In₃Hg₂Au₃Te₈ (P4̄, tetragonal) by GGA-PBEsol → bulk modulus B0 48 GPa
PdIr₂Zr (P4/mmm, tetragonal) by GGA-PBEsol → bulk modulus B0 262 GPa
MgAl(HPO₄)(PO₄)·2H₂O (P2₁, monoclinic) by r²SCAN → bulk modulus B0 44 GPa
tetragonal Sn₃Ru₂ by r²SCAN → bulk modulus B0 140 GPa
La₄Ba₂Sb₃O₂ (I4/mmm, tetragonal) by r2SCAN+rVV10 → bulk modulus B0 56 GPa
TaThC₂ (Pnma, orthorhombic) by r²SCAN → bulk modulus B0 212 GPa
ZnMn₃La₂Ge₄ (P4₂/mcm, tetragonal) by r²SCAN → bulk modulus B0 79 GPa
Mg4Pt2In5 (P2/m) by r²SCAN → bulk modulus B0 57 GPa
Mo7Cu (I4/mmm) by PET-OMat-S (machine-learned potential) → bulk modulus B0 221 GPa
Sr₁₂Ba₁₇ (R3m, rhombohedral) by r²SCAN → bulk modulus B0 9 GPa
Mg₂SmH₇ (P4₁2₁2, tetragonal) by r²SCAN → bulk modulus B0 70 GPa
InSbP₂O₈ (C2/m, monoclinic) by SevenNet-0 (machine-learned potential) → bulk modulus B0 34 GPa
GaHfSc₂C (P4/mmm, tetragonal) by r²SCAN → bulk modulus B0 124 GPa
Au₃LaSr (Cmcm, orthorhombic) by r²SCAN → bulk modulus B0 61 GPa
Sr4LaMg5 (P4/mmm) by r²SCAN → bulk modulus B0 22 GPa
Cu6MoO8 (R-3) by r2SCAN+U → bulk modulus B0 158 GPa
ZnTi5N6 (C2/m) by GGA-PBEsol → bulk modulus B0 282 GPa
AlNiCa₂O₅ (Ima2, orthorhombic) by r²SCAN → bulk modulus B0 147 GPa
MgZnRh₂ (P4/mmm, tetragonal) by GGA-PBEsol → bulk modulus B0 154 GPa
MgCdHg3S5 (R3m) by GGA-PBEsol → bulk modulus B0 60 GPa